Computed values

1. CaCu2 (P6/mmm): r2SCAN interband ε_2 at 3 eV 8.5, interband ε_2 at 5 eV 3.5
2. tetragonal VCo₄Al₅ (P4/mmm, no. 123): r2SCAN (ρλ)_max (worst transport axis) 111 ×10⁻¹⁶ Ω m²
3. tetragonal RbI₂ (I4/mmm, no. 139): PBEsol lowest zone-centre optic mode frequency (negative when imaginary) 13.55 cm^-1
4. rhombohedral ScHfNb₂C₄ (R-3m, no. 166): r2SCAN D_calc 8.04 g/cm3, energy relative to competing phases -3 meV atom⁻¹, total DOS at the Fermi energy 0.22 per eV per atom
5. orthorhombic Sb₄Se₃S₃ (Pmc2₁, no. 26): HSE06 + spin-orbit coupling σ_a/τ (undoped, 900 K) 0.0052 ×10¹⁸ per Ω m s, undoped electrical conductivity over relaxation time along the b axis at 900 K 0.0015 ×10¹⁸ per Ω m s, σ_cc/τ at zero doping and T = 900 K 0.00021 ×10¹⁸ per Ω m s
6. rhombohedral RbSmO₂(10-11) on a cubic Si(111) substrate, lattice match 2: r2SCAN+rVV10 with HSE06 band edges (remark: 4f levels left out) valence band offset of RbSmO₂ with respect to Si -3.31 eV, conduction band offset of RbSmO₂ with respect to Si 0.461 eV
7. monoclinic Zr₃TiIn₄Si₆Te₂ (P2₁/m, no. 11): r2SCAN+rVV10 D_calc 6.16 g/cm3, crystal binding energy relative to isolated atoms 4.77 eV atom⁻¹, total DOS at the Fermi energy 0.29 per eV per atom
8. orthorhombic Ca₃Mg₈Zn₃ (Immm, no. 71): r2SCAN Ca 3d PDOS at E_F (states/eV/Ca atom) 0.82, Zn 3d PDOS at E_F (states/eV/Zn atom) 0.006
9. CsSr4(BO3)3 (Ama2): r2SCAN formation energy relative to the convex hull 0.0 meV atom⁻¹, crystal binding energy relative to isolated atoms 6.03 eV atom⁻¹, D_calc 4.65 g/cm3
10. anhydrite (CaSO₄) (Cmcm, no. 63), +1.6% uniaxial strain along [100]: LC-ωPBE calculated lowest direct bandgap 14.33 eV
11. I-42d AgInTe2(001) on P4mm BaTiO3(100): r2SCAN+rVV10 ideal work of separation (W_sep) 0.359 J m-2, shortest interatomic distance across the interface 2.13 Å, interfacial dipole 2.74 eV
12. monoclinic TaAs₂(20-1)/monoclinic Pb₂O₃(10-1): r2SCAN+rVV10 shortest interatomic distance across the interface 1.73 Å, interfacial dipole -0.02 eV
13. Lu2Mo3O12 (Pbcn): HSE06 calculated direct gap E_g^dir 5.55 eV, calculated E_gap with SO coupling 5.32 eV
14. monoclinic CaAs₂O₆ (C2/m, no. 12): r2SCAN orientationally averaged effective hole mass (harmonic average) 2.218 m_e, modulus of rigidity (Hill average) 25.75 GPa, E_VRH 60.85 GPa, Poisson's ratio from the Hill-averaged bulk and shear moduli 0.181, longitudinal sound velocity v_l (polycrystalline) 4.291 km s⁻¹
15. L10 MnPt: Meep, on r2SCAN image contrast of the mask's dense lines 94.2 %, best focus (BF) difference between two pitches on the photomask 8.6 nm
16. orthorhombic Y₃Zn₃Ge (Imm2, no. 44): r2SCAN stiffness matrix element C44 50.2 GPa, stiffness matrix element C55 42.1 GPa, stiffness matrix element C66 59.1 GPa
17. double perovskite Ba₂InTaO₆, barium vacancy defect (Vac(Ba)), in the growth that favours it most: r2SCAN with HSE06 band edges (remark: further charges may be stable) E_f(q = +2, E_F = E_VBM) 3.81 eV, E_f(q = 0, E_F = E_VBM) 4.56 eV, E_f(q = -1, E_F = E_VBM) 4.75 eV, E_f(q = -2, E_F = E_VBM) 5.54 eV
18. triclinic C₁₀H₁₄N₂O₂S (P-1, no. 2): r2SCAN+rVV10 density of states effective mass for electrons 3.5 m_e, conduction band effective density of states N_c at 300 K 1.6e+20 per cm³, gap to the next-higher conduction band 0.15 eV, effective mass of holes 10 m_e, valence band DOS mass 12 m_e, N_v at 300 K 1.1e+21 per cm³
19. trigonal Zr₂Nb₄C₃ (P-3m1, no. 164), on the lattice of Ti2Nb4C3: vdW-DF3-opt1 density of electronic states g(E) within roughly 0.2 eV on either side of the Fermi level 0.677 states/eV per atom
20. orthorhombic CuSbS (Pmn2₁, no. 31): r2SCAN heat of formation -0.15 eV atom⁻¹
21. rhombohedral MgAs₂Cl₂ (R-3m, no. 166): HSE06+D3 calculated energy band gap 2.41 eV
22. hexagonal MnIrSi (P-62m, no. 189): r2SCAN shear modulus μ 95.6 GPa, tensile modulus 248 GPa, Poisson's coefficient ν 0.29, D_calc 10.9 g/cm3, incompressibility K 198 GPa, universal anisotropy index A^U 0.11
23. orthorhombic Nb₂MoAs₆ (C222, no. 21): PBEsol heat of formation -0.21 eV atom⁻¹
24. Ba3YSn2O9 (P-3m1): HSE06 largest absolute integrated magnetization in any O atomic sphere 0.14 Bohr magnetons